PET-MAD-S 1.6 (machine-learned potential) predicts that hexagonal NaCuF2 (P6_3/mmc) has a frequency of the lowest Γ-point optical mode (negative values denote imaginary frequencies) of -78.37 cm⁻¹.